At the DFT-HSE06 level, Be4RbAs3 (#123) shows a calculated band gap of 1.08 eV.
At the r²SCAN+rVV10 level, InPbS2Cl (#11) shows a mean Bader charge (Pb) of 1.09 e, a mean Bader charge (In) of 1.45 e, a mean Bader charge (S) of -0.94 e and a mean Bader charge (Cl) of -0.66 e.
According to DFT-r2SCAN, FeMn2 (#15) has a nearest neighbours (Mn–Mn) of 2.58 Å and a nearest neighbours (Mn–Fe) of 2.59 Å.
At the DFT-r2SCAN level, Gd4N2Se2S (#12) shows a Neel temperature of 8.9 K, a mean field temperature of 14 K and a Curie Weiss temperature of -22 K.
According to HSE06+D3, Zn2TeSe (R3m) has a calculated least direct gap of 1.58 eV, a calculated band gap with spin-orbit coupling of 1.29 eV, a density of 5.64 g/cm³ and an energy above competing phases of 30 meV/atom. When ZnSe0.5Te0.5 (alloy, F-43m) is measured, the band gap is 2.12 eV.
According to r²SCAN with HSE06 band edges, an aluminum interstitial in Al4SiO8 (#12) (remark: further charges may be stable) has a zero phonon line (hole capture at charge +2) of 4.32 eV, a relaxation energy (hole capture at charge +2) of 2.44 eV, a mean phonon energy (hole capture at charge +2) of 57 meV, a lower bound on the Huang Rhys factor (hole capture at charge +2) of 42.4, a classical barrier to nonradiative capture (hole capture at charge +2) of 0.36 eV and an emission peak if radiative (hole capture at charge +2) of 1.89 eV.
At the r²SCAN+rVV10 level, C12H20N2O (#4) shows an electrons per atom (filled shells, N 2p) of 3.7 and a band centre from the valence band top (filled shells, N 2p) of -5.05 eV.
At the DFT-r2SCAN level, Sn-119 Moessbauer spectrometry of SnMn2S4 (#10) shows an isomer shift against CaSnO3 or SnO2 (Sn) of 3.03 mm/s, a quadrupole splitting (Sn) of -0.23 mm/s, a field gradient Vzz (Sn) of 2.59 ×10²¹ V/m² and a field gradient's asymmetry (Sn) of 0.68.
According to DFT-r2SCAN, Ti3Zn3C (Fd-3m) has a plasma frequency of 1.89 eV, a rms Fermi velocity of 1.93 ×10⁵ m/s, a resistivity times mean free path of 28.7 ×10⁻¹⁶ Ω m² and a spin polarisation of current of 34 %.
At the DFT-HSE06 level, pyrochlore erbium digermanate (remark: without spin-orbit coupling) shows a least vertical distance from the electrons' band to the next, near its edge, in HSE06, up to 5 eV of 1.50 eV.
According to DFT-r2SCAN, SnPdEr (11-21) (#189) (outermost layer PdSn, subsurface Er and, on the other side, outermost layer 2 Pd, subsurface 2 Er) has a mean surface energy of 1.11 J/m² and a mean tensile surface stress averaged over directions of 1.4 N/m.
At the r²SCAN shifted to the HSE06 gap level, EuI3O9 (P21/c) shows a calculated onset above band gap of 0.03 eV, an onset of direct absorption at 10 per μm of 2.81 eV, a direct absorption at 589 nm of 0.00 per μm and an efficiency of an ideal solar cell 0.5 μm thick by direct absorption of 8.5 %.
At the DFT-r2SCAN level, SrAlSi (P-6m2) shows an elastic constant (C11) of 141 GPa, an elastic constant (C12) of 46.2 GPa, an elastic constant (C13) of 21.7 GPa, an elastic constant (C33) of 76.0 GPa and an elastic constant (C44) of 40.0 GPa.
At the DFT-HSE06 level, IrPtCa2O6 (#12) shows a calculated least direct gap of 1.55 eV.
At the DFT-r2SCAN level, TaW3Mo8 (Immm) shows an interband ε2 (3 eV) of 25 and an interband ε2 (5 eV) of 24.
According to r²SCAN-L, a neutral Ti interstitial in Ti10Ga3As3 (P-62m) (48-atom cell, from the pure elements) (remark: doubtful: it includes the strain energy of another functional's geometry) has a defect formation energy of 2.70 eV.
According to r²SCAN+U, V4O7F5 (#1) (at 300 K) has a median free path (heat carriers) of 6.2 nm, a median speed (heat carriers) of 3.0 km/s and a median lifetime (heat carriers) of 2.2 ps.
According to r²SCAN0, Cu4SeO (#215) has a volume of 17.5 Å³/atom.
At the DFT-PBEsol level, Mg3Pb3Cu4In4 (Cm) (Cm order with 38% unlike pairs) shows a density of 7.995 g/cm³, a mean distance to the nearest neighbour of 2.840 Å, a lattice constant a of 6.452 Å, a lattice constant b of 6.266 Å, a lattice constant c of 14.60 Å and a β of the conventional cell of 97.59 °.
At the PET-OMAD-S (machine-learned potential) level, In5SiS4 (#87) shows an energy of formation of -0.37 eV/atom.
At the DFT-r2SCAN level, Cu2Ca3Si3 (#63) shows a mean Bader charge (Ca) of 1.39 e, a mean Bader charge (Cu) of -0.61 e and a mean Bader charge (Si) of -0.98 e.
At the r²SCAN+U shifted to the HSE06 gap level, Ti2Mn2BaO7 (#44) shows an onset of direct absorption at 1 per μm of 3.49 eV, a calculated onset above band gap of 0.48 eV, an onset of direct absorption at 10 per μm of 3.98 eV, a direct absorption at 589 nm of 0.00 per μm and an efficiency of an ideal solar cell 0.5 μm thick by direct absorption of 1.1 %.
At the DFT-r2SCAN level, Pt3CoLa2Si4 (#115) shows a log moment slope with log volume of 1.39 and a hydrostatic bulk modulus of 143 GPa.
At the PBE0 level, N on O's site next to interstitial H in rutile GeO2 (P42/mnm) (remark: N_O–H_i(+4) may not be converged) shows a binding energy (positive if they attract) (N_O(+3) + H_i(+1) → N_O–H_i(+4)) of -0.63 eV.